Calculated properties

Q: What does PET-OMat-S (machine-learned potential) give for Ag$_{2}$CdGeSeTe$_{3}$ [Ama2]?
A: The conventional cell volume (32 atoms) is 1015 Å³.

Q: What does rVV10 give for ordered TiS$_{0.5}$Se$_{1.5}$ [P-1]?
A: The conventional cell volume (12 atoms) is 270.4 Å³.